First-principles data

* Sr2PdZnSi6 in Cm: PET-OMat-S (machine-learned potential) cell volume V 384.7 Å³, number of formula units Z 2
* cubic barium fluoride in Fm-3m, No. 225: PBEsol (remark: doubtful) conventional cell volume 230.5 Å³, number of atoms in the cell 12, volume per atom 19.21 Å³
* YSi2NbO8 in I-4: LDA unit-cell volume 232.4 Å³, number of atoms in the cell 24
* Sc6GaAl in Amm2: PET-OMAD-S (machine-learned potential) unit cell volume 329.8 Å³, number of formula units Z 2, volume per atom 20.61 Å³